Computed values

Task: estimate the DFT-PBEsol result for KCaIrH6 (F-43m).
Answer: shear modulus (Hill average) 20.83 GPa, Young's modulus (Hill average) 53.38 GPa, elastic constant C11 73.82 GPa, elastic constant C12 24.18 GPa and elastic constant C44 18.52 GPa

Task: estimate the PET-OMAD-S (machine-learned potential) result for ordered Mg0.25Cd0.25Zn0.5Te (I-42m, tetragonal).
Answer: shear modulus (Hill average) 17.21 GPa, Young's modulus (Hill average) 45.41 GPa, elastic constant C11 55.86 GPa, elastic constant C12 33.46 GPa, elastic constant C13 35.15 GPa and elastic constant C33 58.44 GPa

Q: What does PET-OMat-S (machine-learned potential) give for TiAg2Al (P4/mmm, tetragonal)?
A: The shear modulus (Hill average) is 30.18 GPa, the Young's modulus (Hill average) is 82.44 GPa, the elastic constant C11 is 127.1 GPa, the elastic constant C12 is 78.25 GPa, the elastic constant C13 is 99.39 GPa and the elastic constant C33 is 113.8 GPa.

Q: What does PET-MAD-S 1.6 (machine-learned potential) give for Pb2HgSe2Te (Cm, monoclinic)?
A: The shear modulus (Hill average) is 11.64 GPa, the Young's modulus (Hill average) is 29.53 GPa, the Poisson's ratio (Hill average) is 0.269, the longitudinal speed of sound in a polycrystal is 2.167 km/s, the transverse speed of sound in a polycrystal is 1.218 km/s and the elastic Debye temperature is 127.4 K.

Task: estimate the DFT-PBEsol result for VGaF6 (R-3, rhombohedral).
Answer: shear modulus (Hill average) 39.34 GPa, Young's modulus (Hill average) 84.73 GPa, elastic constant C11 74.09 GPa, elastic constant C12 -17.92 GPa, elastic constant C13 30.48 GPa and elastic constant C33 114.6 GPa

Task: estimate the PET-OMAD-S (machine-learned potential) result for Cd3MgSeTe3 (Pmm2).
Answer: shear modulus (Hill average) 11.97 GPa, Young's modulus (Hill average) 32.68 GPa, Poisson's ratio (Hill average) 0.365, longitudinal speed of sound in a polycrystal 3.266 km/s, transverse speed of sound in a polycrystal 1.506 km/s and elastic Debye temperature 158.5 K

Task: estimate the PET-OMat-S (machine-learned potential) result for TiNb2CN2 (P3m1).
Answer: shear modulus (Hill average) 138.6 GPa, Young's modulus (Hill average) 354.3 GPa, elastic constant C11 473.8 GPa, elastic constant C12 151.9 GPa, elastic constant C13 123.2 GPa and elastic constant C33 669.4 GPa

Task: estimate the MACE-MPA-0 (machine-learned potential) result for MoRuNi2 (Pmm2, orthorhombic).
Answer: shear modulus (Hill average) 74.36 GPa, Young's modulus (Hill average) 201.4 GPa, Poisson's ratio (Hill average) 0.354, longitudinal speed of sound in a polycrystal 5.670 km/s, transverse speed of sound in a polycrystal 2.695 km/s and elastic Debye temperature 386.4 K

Task: estimate the PET-OMat-S (machine-learned potential) result for Li3AgH4Se2S2 (P2, monoclinic) (m/n superlattice, m = 2, n = 2) (remark: doubtful: the cell is unstable against strain in DFT).
Answer: shear modulus (Hill average) 5.41 GPa, Young's modulus (Hill average) 14.89 GPa, Poisson's ratio (Hill average) 0.377, longitudinal speed of sound in a polycrystal 3.155 km/s, transverse speed of sound in a polycrystal 1.403 km/s and elastic Debye temperature 180.3 K

Q: What does MACE-MPA-0 (machine-learned potential) give for MoZrN2 (P-6m2, hexagonal) (remark: doubtful: it relaxed to a cell whose proportions differ from the given one's by over 8%)?
A: The shear modulus (Hill average) is 88.76 GPa, the Young's modulus (Hill average) is 235.0 GPa, the elastic constant C11 is 383.1 GPa, the elastic constant C12 is 214.6 GPa, the elastic constant C13 is 170.6 GPa and the elastic constant C33 is 228.3 GPa.

Q: What does MACE-MPA-0 (machine-learned potential) give for ordered YAgHf0.5Zr0.5S4 (C2/m, monoclinic)?
A: The shear modulus (Hill average) is 22.73 GPa, the Young's modulus (Hill average) is 60.49 GPa, the Poisson's ratio (Hill average) is 0.331, the longitudinal speed of sound in a polycrystal is 4.446 km/s, the transverse speed of sound in a polycrystal is 2.236 km/s and the elastic Debye temperature is 258.8 K.